Computed values

HfAgSiAs (P4/nmm) by SOGGA → unit cell volume 135.1 Å³, number of formula units Z 2
K3MoCl6 (P21/c) by r2SCAN+U+rVV10 → unit cell volume 1078 Å³, number of atoms in the cell 40
Sr2Tl3GaP4 (Cm) by PBEsol (remark: doubtful: it relaxed to a cell whose proportions differ from the given one's by over 8%) → unit cell volume 513.8 Å³, number of formula units Z 2, volume per atom 25.69 Å³
SrBi2TiO6 (R3) by PBEsol → unit cell volume (hexagonal axes) 440.4 Å³, number of atoms in the cell 30